Calculated properties

## CdZn6Se7 (No. 160)
r2SCAN meta-GGA results
theoretical density: 5.327 g/cm3
mean distance to the closest neighbouring atom: 2.462 angstrom
unit-cell edge length a: 4.045 angstrom
lattice parameter c: 69.78 angstrom
Se-site bond length averaged over the 4 nearest neighbours: 2.484 angstrom